Computed values

According to r2SCAN, LiBa2Sr2AlMo2O12 (space group I4_1/amd, no. 141) has a total moment μ_tot of 0.00 μB per formula unit.
At the PBE+D3(BJ) level, GeCrTe3 (space group R-3, no. 148) shows a magnetic moment of 3.00 μB per formula unit.
According to PBE, Ru7Co (space group Pmmm, no. 47) (remark: another spin order may be lower) has a total spin moment of 1.03 μB/formula unit.
At the PBEsol level, tongbaite (trichromium dicarbide) shows a net moment per formula unit of 0.00 μB.
At the rev-vdW-DF2+U level, Gd2CoTiO6 (space group Fm-3m, no. 225) (remark: another spin order may be lower) shows a magnetic moment per formula unit of 14.99 μB.
According to r2SCAN+D4, N2S5O6 (space group P1, no. 1) has a magnetic moment per formula unit of 0.00 μB.
At the HSE06+D3 level, RbAu (rubidium auride) (space group F-43m, no. 216) shows a magnetic moment per formula unit of 0.00 μB.
At the r2SCAN level, CaRh2PtB2 (space group Cmmm, no. 65) shows a total magnetic moment per formula unit of 0.00 μB.